First-principles data

Ta2AuZn (P4mm); r²SCAN; ΔE_hull: 83 meV atom⁻¹; energy of cohesion: 5.29 eV per atom; DOS at EF: 0.59 per eV per atom; unenhanced Sommerfeld coefficient γ: 5.52 mJ/(mol K²); mass per unit volume: 15.5 g/cm^3; formation energy E_f calculated with spin–orbit coupling (SOC): -0.099 eV per atom
In₄Se₅S (C2/m); r2SCAN+rVV10; ΔE_hull: 65 meV atom⁻¹; energy of cohesion: 3.34 eV per atom; DOS at EF: 0.008 per eV per atom; unenhanced Sommerfeld coefficient γ: 0.2 mJ/(mol K²); mass per unit volume: 5.86 g/cm^3
Cr₄RuIr₃ (I4/mmm); r²SCAN; ΔE_hull: 53 meV atom⁻¹; energy of cohesion: 5.34 eV per atom; DOS at EF: 1.23 per eV per atom; unenhanced Sommerfeld coefficient γ: 23.28 mJ/(mol K²); mass per unit volume: 13.56 g/cm^3; formation energy E_f calculated with spin–orbit coupling (SOC): -0.137 eV per atom
Y₃Pt₄Ga₄ (Immm); r²SCAN; ΔE_hull: 20 meV atom⁻¹; energy of cohesion: 5.34 eV per atom; DOS at EF: 0.53 per eV per atom; unenhanced Sommerfeld coefficient γ: 13.8 mJ/(mol K²); mass per unit volume: 10.59 g/cm^3; formation energy E_f calculated with spin–orbit coupling (SOC): -1.105 eV per atom
HfPd₇Au₄ (P1̄); r²SCAN; ΔE_hull: 19 meV atom⁻¹; energy of cohesion: 4.43 eV per atom; DOS at EF: 0.35 per eV per atom; unenhanced Sommerfeld coefficient γ: 10.0 mJ/(mol K²); mass per unit volume: 14.73 g/cm^3; formation energy E_f calculated with spin–orbit coupling (SOC): -0.372 eV per atom
VW₃Se₅Te₃ (P3m1); PBEsol+DMFT; electronic specific-heat coefficient γ: 26.82 mJ/(mol K²)
α-magnesium chloride (MgCl2) (R3̄m); r2SCAN+rVV10; vibrational entropy at 50 K: 6.6 J/(mol K); vibrational entropy at 100 K: 24.9 J/(mol K); vibrational entropy at 200 K: 60.6 J/(mol K); vibrational entropy at 298 K: 86.7 J/(mol K); vibrational entropy at 600 K: 136.5 J/(mol K); vibrational entropy at 1000 K: 174.0 J/(mol K) [lab value: standard entropy = 89.62 J/(mol K) (298.15 K)]
Sc₃Mg₃Zn₂ (R3m); r²SCAN; ΔE_hull: 64 meV atom⁻¹; energy of cohesion: 2.68 eV per atom; DOS at EF: 0.65 per eV per atom; unenhanced Sommerfeld coefficient γ: 12.16 mJ/(mol K²); mass per unit volume: 3.48 g/cm^3